DFT results

1. orthorhombic BiCu2SbSe2S2 (Pmn21, no. 31): r2SCAN+D4 density 6.28 g/cm³, energy above competing phases 39 meV/atom
2. trigonal In2AlNAs2 (P3m1, no. 156), (11-20)-oriented surface, 7.9 Å thick: r2SCAN+D3(BJ)-ATM surface electron affinity 4.43 eV
3. bilayer FeO(OH): r2SCAN+rVV10 work of separation 0.934 J/m², shear stiffness 87.3 GPa/nm, gap between the layers' outermost nuclei 0.437 Å
4. AgMgInTe3 (Cm): Boltzmann equation in r2SCAN+rVV10 share of the lattice thermal conductivity that is tunnelling between modes at 300 K by the Boltzmann equation in r2SCAN 3.23 %, ratio of the best direction's lattice thermal conductivity to the worst's at 300 K by the Boltzmann equation in r2SCAN 1.31, lattice thermal conductivity in its worst direction at 300 K by the Boltzmann equation in r2SCAN 1.56 W/(m K), mean width of the phonons, as a share of their frequency, at 300 K by the Boltzmann equation in r2SCAN 3.07 %, mean lattice thermal conductivity in r2SCAN with dispersion forces at 300 K 1.77 W/(m K)